Within DFT-r2SCAN, Ni₂SnSb (space group Pmmn) (remark: metallic, and in good metals electrons carry most of the heat) is found to have a bulk over shear modulus of 2.13, a longitudinal sound speed of 4.88 km/s, a transverse sound speed of 2.62 km/s, a mean sound speed of 2.93 km/s, a Debye temperature of 339 K and a minimum lattice thermal conductivity of 0.85 W/(m K).

Within DFT-r2SCAN, Y2IrB10 (space group Pbam) (remark: metallic, and in good metals electrons carry most of the heat) is found to have a bulk over shear modulus of 1.71, a longitudinal sound speed of 7.73 km/s, a transverse sound speed of 4.43 km/s, a mean sound speed of 4.92 km/s, a Debye temperature of 674 K and a minimum lattice thermal conductivity of 2.0 W/(m K).

ScIrZn2 (space group Pmmn) was studied in DFT-r2SCAN (remark: metallic, and in good metals electrons carry most of the heat), where its bulk over shear modulus equals 3.60, its longitudinal sound speed equals 4.32 km/s, its transverse sound speed equals 1.95 km/s, its mean sound speed equals 2.20 km/s, its Debye temperature equals 264 K and its minimum lattice thermal conductivity equals 0.74 W/(m K).

YZn₃ (space group Pmmn) was studied in DFT-r2SCAN (remark: metallic, and in good metals electrons carry most of the heat), where its bulk over shear modulus equals 1.92, its longitudinal sound speed equals 4.60 km/s, its transverse sound speed equals 2.55 km/s, its mean sound speed equals 2.84 km/s, its Debye temperature equals 320 K and its minimum lattice thermal conductivity equals 0.77 W/(m K).

K2CdPt2O6 (space group C2/m) was studied in DFT-r2SCAN, where its bulk over shear modulus equals 2.21, its longitudinal sound speed equals 4.47 km/s, its transverse sound speed equals 2.37 km/s, its mean sound speed equals 2.65 km/s, its Debye temperature equals 323 K and its minimum lattice thermal conductivity equals 0.86 W/(m K).

AgMg2InS4 (space group I-42m) was studied in DFT-r2SCAN, where its bulk over shear modulus equals 3.32, its longitudinal sound speed equals 4.86 km/s, its transverse sound speed equals 2.25 km/s, its mean sound speed equals 2.54 km/s, its Debye temperature equals 263 K and its minimum lattice thermal conductivity equals 0.63 W/(m K).

YScRh₂ (space group P4/mmm) was studied in DFT-r2SCAN (remark: metallic, and in good metals electrons carry most of the heat), where its bulk over shear modulus equals 2.94, its longitudinal sound speed equals 4.97 km/s, its transverse sound speed equals 2.40 km/s, its mean sound speed equals 2.70 km/s, its Debye temperature equals 306 K and its minimum lattice thermal conductivity equals 0.79 W/(m K).

Er2Al3Ge4 (space group Cmce) was studied in DFT-r2SCAN (remark: metallic, and in good metals electrons carry most of the heat), where its bulk over shear modulus equals 1.87, its longitudinal sound speed equals 4.57 km/s, its transverse sound speed equals 2.55 km/s, its mean sound speed equals 2.84 km/s, its Debye temperature equals 318 K and its minimum lattice thermal conductivity equals 0.76 W/(m K).

CaNiPd₂Ga₄ (space group R3̄m) was studied in DFT-r2SCAN (remark: metallic, and in good metals electrons carry most of the heat), where its bulk over shear modulus equals 2.71, its longitudinal sound speed equals 4.26 km/s, its transverse sound speed equals 2.12 km/s, its mean sound speed equals 2.38 km/s, its Debye temperature equals 275 K and its minimum lattice thermal conductivity equals 0.72 W/(m K).

Within r2SCAN+U+rVV10, O1-CoO2 (space group P-3m1) is found to have a bulk over shear modulus of 1.78, a longitudinal sound speed of 5.17 km/s, a transverse sound speed of 2.93 km/s, a mean sound speed of 3.26 km/s, a Debye temperature of 453 K and a minimum lattice thermal conductivity of 1.3 W/(m K).

Within DFT-r2SCAN, Cs₂NaAu₃(CN)₆ (space group P6₃/mmc) is found to have a bulk over shear modulus of 3.04, a longitudinal sound speed of 2.29 km/s, a transverse sound speed of 1.09 km/s, a mean sound speed of 1.23 km/s, a Debye temperature of 132 K and a minimum lattice thermal conductivity of 0.32 W/(m K).

2H-Ge₀.₅Si₀.₅ was studied in DFT-r2SCAN, where its bulk over shear modulus equals 1.32, its longitudinal sound speed equals 6.56 km/s, its transverse sound speed equals 4.03 km/s, its mean sound speed equals 4.44 km/s, its Debye temperature equals 477 K and its minimum lattice thermal conductivity equals 1.1 W/(m K).

LaV₃O₉ (space group C222₁) was studied in DFT-r2SCAN, where its bulk over shear modulus equals 2.03, its longitudinal sound speed equals 4.35 km/s, its transverse sound speed equals 2.37 km/s, its mean sound speed equals 2.65 km/s, its Debye temperature equals 312 K and its minimum lattice thermal conductivity equals 0.79 W/(m K).

Within r2SCAN+rVV10, InSn₂Bi (space group P4/mmm) (remark: metallic, and in good metals electrons carry most of the heat) is found to have a bulk over shear modulus of 7.69, a longitudinal sound speed of 2.69 km/s, a transverse sound speed of 0.90 km/s, a mean sound speed of 1.02 km/s, a Debye temperature of 100 K and a minimum lattice thermal conductivity of 0.27 W/(m K).

Within DFT-r2SCAN, BaNiAl₉ (space group P6₃/mmc) (remark: metallic, and in good metals electrons carry most of the heat) is found to have a bulk over shear modulus of 1.61, a longitudinal sound speed of 6.15 km/s, a transverse sound speed of 3.58 km/s, a mean sound speed of 3.98 km/s, a Debye temperature of 448 K and a minimum lattice thermal conductivity of 1.1 W/(m K).

Within DFT-r2SCAN, Ir2CuZn (space group C2/m) (remark: metallic, and in good metals electrons carry most of the heat) is found to have a bulk over shear modulus of 2.75, a longitudinal sound speed of 4.82 km/s, a transverse sound speed of 2.38 km/s, a mean sound speed of 2.68 km/s, a Debye temperature of 335 K and a minimum lattice thermal conductivity of 0.94 W/(m K).